DFT results

Formula  Symmetry  Theory  Result
orthorhombic AlCsPbTe3  Cmcm, orthorhombic  r²SCAN+rVV10  occupation n_5s per Te atom 1.7; VBM-referenced center of mass of the occupied Te 5s partial DOS -10.71 eV; occupation n_5p per Te atom 4.6; VBM-referenced center of mass of the occupied Te 5p partial DOS -2.07 eV
orthorhombic Cl2InLi  Ima2, orthorhombic  r²SCAN+rVV10  occupation n_5s per In atom 1.7; VBM-referenced center of mass of the occupied In 5s partial DOS -2.60 eV; occupation n_5p per In atom 0.9; occupation n_3p per Cl atom 5.6; VBM-referenced center of mass of the occupied Cl 3p partial DOS -3.10 eV
Ba2Pt4Ge3Bi  P-4m2  r2SCAN  occupation n_4p per Ge atom 2.9; occupied Ge 4p band centre relative to E_F -3.51 eV; occupation n_6s per Bi atom 1.8; occupied Bi 6s band centre relative to E_F -11.33 eV; occupation n_6p per Bi atom 3.4; occupied Bi 6p band centre relative to E_F -3.49 eV
CuCr(PO4)2  P21/m  r²SCAN+U  occupation n_2p per O atom 5.0; VBM-referenced center of mass of the occupied O 2p partial DOS -3.50 eV
tetragonal Am2RaS5Zn  I4/mcm, tetragonal  r2SCAN  occupation n_3d per Zn atom 10; occupied Zn 3d band centre relative to E_F -6.81 eV; occupation n_6d per Am atom 2.0; occupation n_5f per Am atom 6.4; occupied Am 5f band centre relative to E_F -0.81 eV; occupation n_3p per S atom 4.8
monoclinic Hf5N5Ti  C2/m, monoclinic  r2SCAN  occupation n_5d per Hf atom 2.5; occupied Hf 5d band centre relative to E_F -3.74 eV; occupation n_3d per Ti atom 2.5; occupied Ti 3d band centre relative to E_F -3.44 eV; occupation n_2p per N atom 4.1; occupied N 2p band centre relative to E_F -5.58 eV
monoclinic Br8NpPb2Rb  P2/m, monoclinic  r²SCAN+U  occupation n_5f per Np atom 4.2; VBM-referenced center of mass of the occupied Np 5f partial DOS -0.36 eV; occupation n_4p per Br atom 5.4; VBM-referenced center of mass of the occupied Br 4p partial DOS -2.22 eV
trigonal Mn3Nb2O9Zn  P3c1, trigonal  r²SCAN+U  occupation n_3d per Zn atom 9.9; VBM-referenced center of mass of the occupied Zn 3d partial DOS -5.42 eV; occupation n_3d per Mn atom 5.2; VBM-referenced center of mass of the occupied Mn 3d partial DOS -2.51 eV; occupation n_4d per Nb atom 2.6; VBM-referenced center of mass of the occupied Nb 4d partial DOS -4.97 eV
cubic Cu4InTi  F-43m, cubic  r2SCAN  occupation n_3d per Ti atom 2.9; occupied Ti 3d band centre relative to E_F -1.93 eV; occupation n_3d per Cu atom 9.7; occupied Cu 3d band centre relative to E_F -3.52 eV; occupation n_5s per In atom 1.2; occupied In 5s band centre relative to E_F -6.82 eV
SmCdGa  P-62m  r2SCAN  occupation n_4p per Ga atom 2.9; occupied Ga 4p band centre relative to E_F -2.05 eV
monoclinic AuBa4In  C2/c, monoclinic  r2SCAN  occupation n_5p per In atom 3.4; occupied In 5p band centre relative to E_F -0.75 eV
tetragonal La2PdRh3Sb4  P-4m2, tetragonal  r2SCAN  occupation n_5d per La atom 2.1; occupied La 5d band centre relative to E_F -2.41 eV; occupation n_4f per La atom 0.2; occupied La 4f band centre relative to E_F -1.72 eV; occupation n_4d per Rh atom 8.5; occupied Rh 4d band centre relative to E_F -2.63 eV